Simulation summary

At the r2SCAN level, MnRuRhGa (space group F-43m) shows an absorption of a small sphere in water (400 to 700 nm) of 11 μm²/μm³ and an absorption of a small sphere in water (700 to 1350 nm) of 4.1 μm²/μm³.

According to PBEsol, PbSnS2 (space group Pmmn) (remark: without LO-TO splitting) has a highest zone-center phonon of 221 cm⁻¹.

At the HSE06 level, Fr2KCu2Cl6 (space group C2/m) shows a sizes of the largest moments within atomic spheres (Cu) of 0.36 μB.

At the r2SCAN level, Hf4Co2In3Ga2 (space group P2/m) shows a sizes of spin moments (with spin-orbit coupling, Co) of 0.87 μB.

According to r2SCAN+rVV10 shifted to the HSE06 gap, RbBi (space group P21/c) has a theoretical onset above band gap of 0.07 eV, a direct absorption at 589 nm of 36 per μm and an efficiency of an ideal solar cell 0.5 μm thick by direct absorption of 25.7 %.

According to r2SCAN+D3(BJ), a sheet of SiSe2 (space group P-4m2) (2 layers) has a cleavage energy of 0.29 J/m².

At the r2SCAN level, LaPtIn6 (space group P4/mmm) shows a width of hyperbolic range of 0.00 eV and a mean interband ε2 from 800 to 2500 nm of 40.

According to HSE06, Li2AgLaBr6 (space group R3) has a theoretical band gap of 4.56 eV.

According to r2SCAN, RuPSe (space group P21/c) (at 600 K) has a lattice thermal conductivity (a) of 13 W/(m K), a lattice thermal conductivity (b) of 13 W/(m K) and a lattice thermal conductivity (c) of 14 W/(m K).

At the BEEF-vdW level, CoB (space group Pnma) (+4.5% [001]/[010] shear strain) shows a lowest optical phonon at the zone centre (negative if imaginary) of 191.5 cm⁻¹.

According to r2SCAN, Ti4TaC4 (space group I4/m) has an elongation of the equilibrium shape of 1, a flatness of the equilibrium shape of 1.14, a share of the equilibrium shape on its main form of face of 63 %, a mean surface energy of the equilibrium shape of 2.038 J/m², a formation energy of a 5 nm particle of -0.681 eV per atom and a sphericity of the equilibrium shape of 0.82.

According to r2SCAN, GeSi2As4 (space group I-42m) (at T = 300 K) has a frequency below which heat is carried in 100 nm grains (50%) of 83 cm-1 and a frequency below which heat is carried in 100 nm grains (90%) of 136 cm-1.